Computed values

r2SCAN meta-GGA run on D019 LaAl3 finished: cell volume V (8 atoms) = 179.4 Å³, volume per atom = 22.42 Å³
r2SCAN+rVV10 run on orthorhombic BaSrNi4 (Immm, no. 71) finished: cell volume V = 244.2 Å³, number of formula units Z = 2
DFT (PBEsol) run on cubic NaBi3 (Pm-3m, no. 221) finished: cell volume V (Z = 1) = 116.6 Å³, volume per atom = 29.15 Å³
HSE06 hybrid DFT run on HfW2O8 (C2/c) finished: cell volume V = 569.8 Å³, number of formula units Z = 4
BLYP run on tetragonal Rb2SeCl4Br2 (I4/mmm, no. 139) finished: cell volume V = 630.1 Å³, number of atoms in the cell = 18
LDA+SOC run on cubic BaPdZn3 (Pm-3m, no. 221) finished: cell volume V (5 atoms) = 109.8 Å³
MACE-MPA-0 (machine-learned potential) run on tetragonal CaSrNb2O6 (P4/mmm, no. 123) finished: cell volume V = 133.7 Å³, number of formula units Z = 1
PET-OMat-S (machine-learned potential) run on SrAg2PbS4 (I-42m) finished: cell volume V (Z = 2) = 389.8 Å³
HSE06+D3 run on monoclinic CdSbO2F (P21/m, no. 11) finished: cell volume V = 156.5 Å³, number of atoms in the cell = 10
rMS-RPBEl run on SrMg5Sn2O (Cm) finished: cell volume V = 401.3 Å³, number of formula units Z = 2, volume per atom = 22.29 Å³
DFT (PBE) run on orthorhombic NaCa3Ag2As3 (Amm2, no. 38) finished: cell volume V = 407.3 Å³, number of atoms in the cell = 18
r2SCAN+rVV10 run on orthorhombic NO3Br (P212121, no. 19) finished: cell volume V (20 atoms) = 305.0 Å³
HSE06+D3(BJ) run on orthorhombic C10H6As4O4 (Fmmm, no. 69) finished: cell volume V = 1393 Å³, number of formula units Z = 4, volume per atom = 14.51 Å³
DFT (PBEsol) run on hexagonal Ca2In (P-62m, no. 189) finished: cell volume V = 286.2 Å³, number of formula units Z = 3
PET-OMat-S (machine-learned potential) run on tetragonal Nb5Au2 (I4/mmm, no. 139) finished: cell volume V = 254.1 Å³, number of formula units Z = 2
PET-OMat-S+D3(BJ) (machine-learned potential) run on ScAl3N4 (Pm) finished: cell volume V = 90.32 Å³, number of formula units Z = 1, volume per atom = 11.29 Å³